S₂V in P6₃/mmc / r2SCAN+rVV10 / exfoliation energy 14.4 meV/Å^2 / exfoliation energy 44 meV per atom / exfoliation energy relative to a lower-energy bulk stacking 22.0 meV/Å^2 / ionisation energy I of the free-standing layer 5.72 eV